DFT results

zinc-blende MgS; CHGNet 0.3.0 (machine-learned potential); unit cell volume 184.4 Å³; number of formula units Z 4; volume per atom 23.05 Å³